Computed values

## Co$_3$Ag$_4$Cu$_5$ (space group P3m1, No. 156)
GGA-PBEsol results
mean atomic volume: 13.1 Å^3/atom